In2Ti9N8 in R-3m was studied in PBEsol, where its net magnetization equals 0.00 μB/atom.
CaC4Se4 in I4_1/amd was studied in BEEF-vdW, where its electron band mass equals 0.67 m₀.
Within r2SCAN+rVV10, Pmmn CuTe (001) on Fm-3m KBr (100) (remark: this method failed a lab check: work of separation) is found to have a work of interfacial separation of 0.215 J/m².
MoCr3Ga2C2 in P3m1 was studied in r2SCAN, where its per-atom electron population of the occupied Mo(4d) states equals 5.1, its occupied Mo 4d band center relative to the Fermi level equals -3.31 eV, its per-atom electron population of the occupied Cr(3d) states equals 5.0, its occupied Cr 3d band center relative to the Fermi level equals -2.57 eV, its per-atom electron population of the occupied Ga(4s) states equals 1.1 and its occupied Ga 4s band center relative to the Fermi level equals -6.47 eV.
Mobile electrons in Ca3Ta4O12F2 in R-3m was studied in r2SCAN with spin–orbit coupling, where its Seebeck coefficient S at T = 300 K and doping concentration 1e+18 cm⁻³ equals -552 μV/K, its Seebeck coefficient S at T = 300 K and doping concentration 1e+19 cm⁻³ equals -359 μV/K, its Seebeck coefficient S at T = 300 K and doping concentration 1e+20 cm⁻³ equals -196 μV/K and its Seebeck coefficient S at T = 300 K and doping concentration 1e+21 cm⁻³ equals -75 μV/K.
CdSe in R3m was studied in MN12-SX, where its calculated bandgap equals 1.45 eV. In the lab, CdSe (phase not stated) shows a band gap of 1.74 eV (bulk material).
Y4Sc3 in C2/m was studied in r2SCAN, where its cell volume per atom equals 29.8 Å^3/atom.
LiSrB9O15 in R3c was studied in r2SCAN, where its Eg (r2SCAN, no SOC) equals 6.23 eV.
Within HSEsol, an isolated sheet of MnPt3O8 in R-3m (1 layer) (remark: not the ground state) is found to have a calculated bandgap of 2.82 eV.
CuAu2Zn in P4/mmm was studied in r2SCAN, where its absorption cross section per unit volume of a small sphere in water from 400 to 700 nm equals 28 μm²/μm³ and its absorption cross section per unit volume of a small sphere in water from 700 to 1350 nm equals 0.64 μm²/μm³.
MgGeF6 (magnesium hexafluorogermanate) in R-3 was studied in r2SCAN, where its elastic stiffness constant C11 equals 71.7 GPa, its elastic stiffness constant C12 equals -21.0 GPa, its elastic stiffness constant C13 equals 27.3 GPa, its elastic stiffness constant C33 equals 112 GPa, its elastic stiffness constant C44 equals 58.3 GPa and its elastic stiffness constant C14 equals -25.0 GPa.
Si0.49Al0.39Mg0.12O1.685 glass was studied in a learned potential, where its volumetric mass density equals 2.492 g/cm3, its number density of atoms equals 74.387 atoms/nm³ and its mean coordination of the cations equals 4.181.
Sc6CSe5 in C2/m was studied in r2SCAN, where its density of states at the Fermi energy equals 0.56 per eV per atom.
Within r2SCAN+rVV10, K3CePa2Te6 in C2/m is found to have a size of the spin moment per cerium atom with spin-orbit interaction included of 1.21 μ_B, a size of the spin moment per protactinium atom with spin-orbit interaction included of 1.36 μ_B and a net spin magnetic moment including spin–orbit interaction of 4.81 μB per formula unit.
Within HSE06, a substitutional Sb impurity at the Ge site in layered monoclinic germanium(IV) selenide (site 4e at 0.16 0.5 0.3) is found to have an E(+/0) - E_VBM of 1.25 eV, an E_CBM - E(+/0) of 1.27 eV, an E(0/-) - E_VBM of 1.67 eV and an E_CBM - E(0/-) of 0.84 eV.
Within r2SCAN, Ni3VSe2S2 in Cmm2 is found to have a d(log moment)/d(log volume) of 0.94 and a bulk modulus of 47.4 GPa.
Cu3AmTe3 in R-3 was studied in r2SCAN, where its Cu–Te nearest-neighbor distance equals 2.58 Å and its Am–Te nearest-neighbor distance equals 3.14 Å.
Within PBEsol, Mg5PdIn2 in I4/mmm (-1% biaxial strain in the (001) plane) is found to have a calculated bandgap of 0.00 eV.
Rh3Al in P6_3/mmc was studied in PBEsol, where its bulk resistivity at room temperature equals 33.2 uOhm cm.
Within HSE06 with spin–orbit coupling, electrons in Pt2In2O7 in Fd-3m is found to have a Seebeck coefficient S at T = 900 K and doping concentration 1e+18 cm⁻³ of -656 μV/K, a Seebeck coefficient S at T = 900 K and doping concentration 1e+19 cm⁻³ of -460 μV/K and a Seebeck coefficient S at T = 900 K and doping concentration 1e+20 cm⁻³ of -281 μV/K.
Within r2SCAN+U, CoMnRuO6 in P42nm is found to have an average Bader charge of Co of 1.59 e, an average Bader charge of Mn of 2.03 e, an average Bader charge of Ru of 2.09 e and an average Bader charge of O of -0.95 e.
Within HSE06, Ce4O3N in Pm-3m is found to have a largest sphere-integrated Ce moment magnitude of 0.96 μ_B.
Within r2SCAN with HSE06 band edges, a substitutional B impurity at the Si site in Ru3Al2Si3 in P-1 (site 2i at 0.27 0.03 0.52) is found to have an E(0/-) - E_VBM of 0.00 eV and an E_CBM - E(0/-) of 0.60 eV.
Ga2SnTe in R3m was studied in r2SCAN+rVV10, where its shear modulus μ equals 21 GPa and its Young's modulus E equals 55 GPa.